{"compound": "TaNb6Zn", "space_group": "Amm2", "method": "r2SCAN", "field gradient Vzz (Ta) [×10²¹ V/m²]": -5.41, "field gradient's asymmetry (Ta)": 0.74, "quadrupole coupling size (Ta) [MHz]": 414, "highest NQR line (Ta) [MHz]": 83.5}
{"compound": "La2Mg14Ga3", "space_group": "R-3m", "method": "r2SCAN", "highest vibration at Γ, without the longitudinal shift [cm⁻¹]": 312, "lowest optical vibration [cm⁻¹]": 72, "frequency of La in step with its own copies [cm⁻¹]": 87}